Formula; Space group; Method; Long-wavelength limit of the optical refractive index n_∞; High-frequency dielectric constant ε_∞; Refractive index n (λ = 589 nm); Long-wavelength birefringence; Optical birefringence at 589 nm; V_d
rhombohedral CsBa2ReO6; R-3, rhombohedral; r²SCAN shifted to the HSE06 gap; 2.08; 4.31; 2.17; 0.021; 0.024; 16